{"formula": "NaMgVO4", "sg": "Cmcm", "xc": "derived from the RPA on formation and cohesion (on r2SCAN's orbitals)", "formation energy per O atom by the RPA [eV]": -4.52}